Calculated properties

* tellurium trioxide (10-11)/AlGaN2(010) [wurtzite (10-10)]: r2SCAN+rVV10 work of separation 2.11 J/m^2, shortest nearest-neighbour distance across the interface 1.48 Å, interface dipole 2.97 eV
* scheelite-type calcium molybdate: DFT (PBEsol) ΔHf -2.59 eV/atom; vs experimental value: formation enthalpy = -1546.8 kJ/mol (298 K)
* potassium hexafluoroaurate (KAuF6) in R-3, no. 148: DFT (PBEsol) lowest q = 0 optical phonon frequency ν_opt (minus sign if imaginary) 62.22 1/cm, one-third of the trace of the high-frequency dielectric tensor 2.523, directionally averaged long-wavelength refractive index 1.588, birefringence Δn (ne − no) 0.048
* NbNi4Ga in C2/m, no. 12: DFT (r2SCAN) Bader partial charge averaged over Nb sites 1.21 e, Bader partial charge averaged over Ni sites -0.34 e, Bader partial charge averaged over Ga sites 0.16 e
* ZnCo3Fe8O16 in P-4m2, no. 115: r2SCAN+U incompressibility 184 GPa
* CuSnAs in P6_3mc, no. 186: DFT (r2SCAN) lowest q = 0 optical phonon frequency ν_opt (minus sign if imaginary) 18.46 1/cm
* Y2ZnSn in P2_1/m, no. 11: DFT (r2SCAN) occupation n_5p per Sn atom 3.5, EF-referenced center of mass of the occupied Sn 5p partial DOS -2.15 eV
* InNbO3 in R-3, no. 148: r2SCAN+rVV10 atomic volume 16.8 A^3/atom
* Co5Zn4 in I4/mmm, no. 139: DFT (r2SCAN) ρλ along the worst axis 11.6 ×10⁻¹⁶ Ω m², transport spin polarisation 76 %
* VCr2Ir5 in Immm: r2SCAN + spin-orbit coupling orbital moment μL of V for spins parallel to the a axis -0.018 μ_B
* HfMoS2Te2 in P-6m2, no. 187: DFT-LDA density of states N(E) averaged over approximately EF ± 0.4 eV 0.513 states/eV per atom
* WMo3Te2Se2S4 in P3m1, no. 156, at 600 K: r2SCAN+rVV10 (remark: metallic, and in good metals electrons carry most of the heat; the lattice part leaves out scattering by electrons, so may be too high) κL along a in a single 100 nm grain 17 W/(m K), κL ∥ b (within one 100 nm grain) 17 W/(m K), c-axis lattice thermal conductivity of a single 100 nm grain 0.22 W/(m K)
* RDP (RbH2PO4) in I-42d, no. 122: BLYP calculated direct gap Eg^dir 5.26 eV
* InAl3(BO3)4 in R32, no. 155, at 600 K: DFT (r2SCAN) frequency ω at which the normalized cumulative κL of 100 nm grains reaches 50% 154 1/cm, frequency ω at which the normalized cumulative κL of 100 nm grains reaches 90% 426 1/cm
* cubic europium difluoride: DFT (r2SCAN) isotropic shear modulus 32.9 GPa, polycrystalline Young's modulus E 86.4 GPa, Poisson coefficient ν in the isotropic approximation 0.313, elastic tensor component C11 124 GPa, elastic tensor component C12 53.4 GPa, elastic tensor component C13 53.4 GPa; vs experimental value: shear modulus = 30.79 GPa (fluorite, single crystal, 300 K, Hill average of single-crystal constants, ultrasonic pulse), Poisson's ratio = 0.294 (fluorite, single crystal, 300 K, Hill average of single-crystal constants, ultrasonic pulse), C11 = 107.4 GPa (fluorite, single crystal, 300 K, ultrasonic), C12 = 50.1 GPa (fluorite, single crystal, 77 K, ultrasonic)
* RbTlPbF6 in P312, no. 149: DFT (r2SCAN) mn* parallel to the (001) plane 14 m0, electron effective mass along [001] 4.1 m0